Simulation summary

With HSE, we obtain for the (010) face of Ga2Al3N5 (C2/m) (8.2 Å thick film) a mean NN distance of 2.018 angstrom, a vertical distance between the film's topmost and bottommost nuclei of 6.239 angstrom and a separation of the closest pair of atoms of 1.987 angstrom. With r²SCAN, we obtain for L12 Pt3Sn ((001) in-plane biaxial strain of +2%, no out-of-plane cell relaxation) a mean NN distance of 2.875 angstrom, a distance from platinum to the closest atom in its first coordination shell of 2.875 angstrom and a maximum first-shell bond length around platinum of 2.903 angstrom. With r²SCAN, we obtain for ZrAuAg4 (P6/mmm) (same cell size and shape as ZrAuZn4) a mean NN distance of 2.619 angstrom and an average Ag-site bond length (3 nearest neighbors) of 2.479 angstrom. With r²SCAN, we obtain for the (11-20) face of Sr2PdCuAs2 (P-6m2) (6.3 Å thick film) a mean NN distance of 2.615 angstrom, a vertical distance between the film's topmost and bottommost nuclei of 4.374 angstrom and a separation of the closest pair of atoms of 2.316 angstrom. With r²SCAN, we obtain for Ta7Mo (P4/mmm) (+2% biaxial strain in the (001) plane, other dimensions held) a mean NN distance of 2.872 angstrom, a distance from tantalum to the closest atom in its first coordination shell of 2.861 angstrom and a maximum first-shell bond length around tantalum of 3.370 angstrom. Calculations on TaS2 (tantalum disulfide) (R-3m) (-3% [11-20] uniaxial strain, lateral dimensions fixed) with r2SCAN+D3(BJ) yield a mean NN distance of 2.451 angstrom, a distance from sulfur to the closest atom in its first coordination shell of 2.451 angstrom and a maximum first-shell bond length around sulfur of 2.462 angstrom. Calculations on the (101) face of VRuAg2 (P4/nmm) (8.6 Å thick film) with r²SCAN yield a mean NN distance of 2.600 angstrom, a vertical distance between the film's topmost and bottommost nuclei of 8.153 angstrom and a separation of the closest pair of atoms of 2.241 angstrom. Calculations on the (10-10) face of IrPt2 (P-3m1) (12.0 Å thick film) with r²SCAN yield a mean NN distance of 2.674 angstrom, a vertical distance between the film's topmost and bottommost nuclei of 10.99 angstrom and a separation of the closest pair of atoms of 2.618 angstrom. Calculations on the (100) face of Cs2TlSb (Imm2) (9.2 Å thick film) with HSE yield a mean NN distance of 3.314 angstrom, a vertical distance between the film's topmost and bottommost nuclei of 9.434 angstrom and a separation of the closest pair of atoms of 2.787 angstrom. With rVV10, we obtain for Ga2SeTe2 (R-3m) (same cell size and shape as Sb2SeTe2) a mean NN distance of 2.876 angstrom and an average Ga-site bond length (6 nearest neighbors) of 2.945 angstrom.